Calculated properties

| Crystal | Symmetry | System | Functional | Remark | Result |
|---|---|---|---|---|---|
| SrMgSn2Se4 | P2/m, monoclinic | - | r2SCAN+rVV10 | - | shear modulus 29.4 GPa; elastic modulus 74.7 GPa; Poisson's ratio ν 0.27; ρ 5.19 g cm⁻³; bulk modulus 54.5 GPa; universal anisotropic index 1.2 |
| Al2GeTe | I-42d, tetragonal | n-type carriers | r2SCAN + spin-orbit coupling | - | absolute Seebeck coefficient S(T = 300 K) at doping level N = 1e+18 cm⁻³ -480 μV/K; absolute Seebeck coefficient S(T = 300 K) at doping level N = 1e+19 cm⁻³ -286 μV/K; absolute Seebeck coefficient S(T = 300 K) at doping level N = 1e+20 cm⁻³ -118 μV/K; absolute Seebeck coefficient S(T = 300 K) at doping level N = 1e+21 cm⁻³ -34 μV/K |
| X2-Y2SiO5 | C2/c, monoclinic | fluorine on the oxygen site (FO), site 8f at 0.09 0.5 0.14, in the growth that favours it most | r2SCAN with HSE06 band edges | - | formation energy at the VBM for charge state +1 -3.08 eV; formation energy at the VBM for charge state 0 2.54 eV; formation energy at the VBM for charge state -1 6.77 eV |
| Pb3Bi2O8 | C2/m, monoclinic | - | r2SCAN shifted to the HSE06 gap | - | calculated onset–gap separation (E_onset − E_gap) 0.13 eV; energy at which direct absorption first reaches 10 per micrometre 2.93 eV; direct absorption coefficient at 589 nm 0.00 per μm; ideal solar cell efficiency for a 0.5 μm thick absorber with direct absorption only 12.2 % |
| Ba3NF3 | P21/m, monoclinic | nitrogen on the fluorine site (NF), site 2e at 0.01 0.25 0.11, in equilibrium with the phases into which the crystal would decompose | r2SCAN with HSE06 band edges | further charges may be stable | formation energy at the VBM for charge state -1 2.84 eV; formation energy at the VBM for charge state -2 3.83 eV |
| Y3CuSiS7 | P63, hexagonal | at 600 K | r2SCAN | - | κph 1.2 W/(m K); kL (no isotope scattering) 1.2 W/(m K); phonon thermal conductivity κph in grains of size 100 nm 1.0 W/(m K); thermal diffusivity due to phonons 0.60 mm²/s; constant-volume volumetric heat capacity ρc_v 1.99 MJ/(m³ K); heat-capacity-weighted relative anharmonic linewidth (% of phonon frequency) 3.9 |
| Na2Sr3NpO6 | C2/m, monoclinic | - | r2SCAN+U | - | nearest-neighbour bond length d(Np–O) 2.28 Å; nearest-neighbour bond length d(Sr–O) 2.46 Å; nearest-neighbour bond length d(Na–O) 2.54 Å |
| Cs3OsCl7 | P4/mbm, tetragonal | - | r2SCAN+rVV10 | - | mean Bader basin volume V_Bader of Cs 38.0 Å^3; mean Bader basin volume V_Bader of Os 13.6 Å^3; mean Bader basin volume V_Bader of Cl 31.3 Å^3 |